Sm2OSeF2 (P6_3/m) by DFT (r2SCAN) → cell volume 613.8 Å³, number of atoms in the cell 36
BaPdGe3 (I4mm) by DFT (r2SCAN) → cell volume (Z = 2) 218.0 Å³